crystal	space group	functional	result
orthorhombic BaLaGe	Cmcm, No. 63	r²SCAN	highest La NQR frequency 30.0 MHz; main component Vzz of the EFG tensor at Ge -7.18 ×10²¹ V/m²; Ge NQCC (absolute value) 34.0 MHz; highest Ge NQR frequency 5.56 MHz
cubic Cs2SrHgCl6	Fm-3m, No. 225	r²SCAN+rVV10	highest Cl NQR frequency 8.31 MHz
cubic TlBa2SbO6	Fm-3m, No. 225	r²SCAN	highest O NQR frequency 2.23 MHz
cubic barium gadolinium tantalate	Fm-3m, No. 225	r²SCAN	highest O NQR frequency 0.209 MHz
tetragonal NbCoNiB2	I-4m2, No. 119	r²SCAN	highest B NQR frequency 0.082 MHz
cubic Rb2AgScI6	Fm-3m, No. 225	r²SCAN+rVV10	highest I NQR frequency 136 MHz
cubic Sr2HfIrO6	Fm-3m, No. 225	r²SCAN	highest O NQR frequency 1.24 MHz
cubic Cs2PbZnCl6	Fm-3m, No. 225	r²SCAN+rVV10	highest Cl NQR frequency 10.9 MHz